Simulation summary

r²SCAN+rVV10 run on AuInBi (C2/m) finished: colour CIELAB (L*) = 89, colour CIELAB (a*) = 0.00, colour CIELAB (b*) = 4, colour CIELAB (C*) = 4